[r2SCAN meta-GGA] Cu₂Se₂SiTe₂Zn (Fmm2, orthorhombic): highest lattice vibrational frequency = 381 cm^-1, frequency of the highest longitudinal optical (LO) mode at the Γ point = 381 cm^-1, average phonon wavenumber = 157 cm^-1, first-moment Debye temperature = 301 K, largest gap in the vibrational density of states (VDOS) = 142 cm^-1, ZPVE = 29.2 meV/atom
[mBEEF] AgCSc₂ (R-3m, rhombohedral): heat of formation = -0.5 eV atom⁻¹